Calculated properties

a-Al–Si–O–N (24.3 at.% Al, 16.9 at.% Si, 35.9 at.% O and 22.9 at.% N) by r2SCAN meta-GGA (remark: a learned potential made the glass) -> ΔE_form -2.226 eV per atom
a-Si–Al–O–N (29 at.% Si, 9.2 at.% Al, 42.1 at.% O and 19.8 at.% N) by r2SCAN meta-GGA (remark: a learned potential made the glass) -> ΔE_form -2.268 eV per atom
a-GeSbTeS (atomic ratio Ge:Sb:Te:S = 35:7:31.9:26.1) by r²SCAN+D3 (remark: a learned potential made the glass) -> ΔE_form -0.074 eV per atom
a-GeSbSeS (atomic ratio Ge:Sb:Se:S = 26:6:34:34) by r²SCAN+D3 (remark: a learned potential made the glass) -> ΔE_form -0.221 eV per atom
glassy silicon tantalum oxide (Ta/(Si+Ta) = 0.08) by r2SCAN meta-GGA (remark: a learned potential made the glass) -> ΔE_form -2.912 eV per atom